Calculated properties

Q: What does r2SCAN+rVV10 give for Tb(NO3)3 [P21/c] (remark: 4f levels left out)?
A: The energy above hull is 0.0 meV/atom and the density is 3.60 g/cm³.

Q: What does r2SCAN give for GdSc3(BO3)4 [P-1]?
A: The energy above hull is 19 meV/atom, the cohesive energy is 7.01 eV/atom and the density is 4.13 g/cm³.

Q: What does r2SCAN give for BaNb(PO4)2 [C2/m]?
A: The energy above hull is 13 meV/atom, the cohesive energy is 5.97 eV/atom and the density is 3.97 g/cm³.

Q: What does r2SCAN give for orthorhombic Gd2CuO4 (gadolinium cuprate) [Cmce, #64]?
A: The energy above hull is 0.0 meV/atom, the cohesive energy is 6.21 eV/atom and the density is 8.14 g/cm³.